Calculated properties

1. AgMgGaTe3 (C2221): HISS calculated HISS band gap 2.06 eV, calculated excess of the smallest direct bandgap over the fundamental bandgap at the HISS level 0.00 eV